Calculated properties

Nb5Rh (space group C2/m) was studied in r²SCAN, where its average Nb-site bond length (first coordination sphere) equals 2.982 Å.